Calculated properties

At the N12 level, Y3Co (Cmcm) shows a unit cell volume (16 atoms) of 405.2 Å³ and a volume per atom of 25.33 Å³. At the rVV10 level, ZrV2C2 (Immm) shows a cell volume of 125.6 Å³ and a number of atoms in the cell of 10. According to r2SCAN+rVV10, Ge5Se4S (Pnma) has a cell volume of 924.4 Å³ and a number of formula units Z of 4. At the r2SCAN+rVV10 level, HgTcO4F (C2/m) shows a unit cell volume (Z = 4) of 490.3 Å³ and a volume per atom of 17.51 Å³.